Simulation summary

Formula & Symmetry & Method & Average volume per atom [Å3/atom] \\
\hline
Mn$_2$Ni$_3$Ge & R$\bar{3}$m & DFT (r2SCAN) & 12.5 \\
Ga$_3$Al$_2$P$_2$Sb$_3$ & R3m & r²SCAN+rVV10 & 25.1 \\
BaCaCl$_4$F$_{16}$ & P422 & r²SCAN+rVV10 & 16.6 \\
La$_2$Pt$_6$As & C2/m & DFT (r2SCAN) & 19.2 \\